r2SCAN+rVV10 with HSE06 band edges predicts that InP(110) (F4̄3m) covered by Sr₂GeSe₄(010) (Ama2) has a valence band lineup (Sr₂GeSe₄ measured from InP) of -0.886 eV and a conduction band lineup (Sr₂GeSe₄ measured from InP) of 0.365 eV.

r2SCAN+rVV10 with HSE06 band edges gives BaSnF₆(011̄2) (R3̄) covered by GaF₃(101̄4) (R3̄c) a valence band lineup (GaF₃ measured from BaSnF₆) of -0.48 eV and a conduction band lineup (GaF₃ measured from BaSnF₆) of -0.47 eV.

r2SCAN+rVV10 with HSE06 band edges predicts that Fm-3m SrF2(110) on P-4m2 HgCdTe2(100) [zincblende (110)] has a valence band lineup (SrF₂ measured from HgCdTe₂) of -4.48 eV and a conduction band lineup (SrF₂ measured from HgCdTe₂) of 4.16 eV.

HSE06 gives I-42d ZnSiAs2(110) on I-42d MgGeP2(110) (remark: not checked against measurements) a valence band lineup (ZnSiAs₂ measured from MgGeP₂) of 0.68 eV and a conduction band lineup (ZnSiAs₂ measured from MgGeP₂) of 0.29 eV.